Calculated properties

We ran PBE on Al3 Sn1 (No. 139) and found that its cell volume is 157.4 Å³ and its number of formula units Z is 2.

We ran r²SCAN on K2BeO2 (P21/c) and found that its cell volume (Z = 4) is 317.0 Å³.

We ran LDA on Bi2O2Se (I4/mmm) and found that its cell volume is 176.7 Å³ and its number of atoms in the cell is 10.

We ran PBEsol on 4H-GeC and found that its cell volume (Z = 4) is 95.04 Å³ and its volume per atom is 11.88 Å³.

We ran revPBE+D3 on D022 TaPd3 (I4/mmm) and found that its cell volume (8 atoms) is 118.3 Å³ and its volume per atom is 14.79 Å³.

We ran HISS on HfTaSb2 (P21) and found that its cell volume is 164.1 Å³, its number of atoms in the cell is 8 and its volume per atom is 20.51 Å³.

We ran PET-OMat-S (machine-learned potential) on Ag1 La1 Pb1 (No. 186) and found that its cell volume is 168.7 Å³, its number of atoms in the cell is 6 and its volume per atom is 28.11 Å³.

We ran r²SCAN on Tl4Ca3O9 (Cm) and found that its cell volume (Z = 2) is 448.6 Å³.

We ran r²SCAN on Mg3Ni2Si2 (Immm) and found that its cell volume (14 atoms) is 217.3 Å³.

We ran PBEsol on CaScNi2Ga2 (P-3m1) and found that its cell volume (6 atoms) is 104.4 Å³.

When Ba3Y2MoO9 (P-3m1) is calculated with r²SCAN, the cell volume (15 atoms) is 232.5 Å³.

When ZrH3(BH4) (P-43m) is calculated with r2SCAN+D4, the cell volume (Z = 1) is 65.52 Å³.